Simulation summary

Crystal; Symmetry; Method; Result
Hg2Zn3SSe4; R3m; HSE; "unit cell volume (hexagonal axes) 747.2 Å³; number of formula units Z 3"
Ni3CoFe4; No. 229; r²SCAN; "volume of the unit cell 183.4 Å³; number of atoms in the cell 16; volume per atom 11.46 Å³"
Ti2LaBa2O7; No. 139; r²SCAN; unit cell volume (Z = 2) 334.6 Å³
Si5GeP8; Pm; PET-OMat-S (machine-learned potential); conventional cell volume (14 atoms) 289.1 Å³
Tl2Te3; Cc; LAK; "cell volume V (Z = 4) 836.0 Å³; volume per atom 41.80 Å³"
KCO2F; No. 11; PBE0; volume of the conventional unit cell (10 atoms) 171.9 Å³
Al4NiRu3; No. 47; OFR2; "cell volume 102.8 Å³; number of atoms in the cell 8"
AlB2-type HfB2; -; r²SCAN; "unit-cell volume 29.58 Å³; number of formula units Z 1"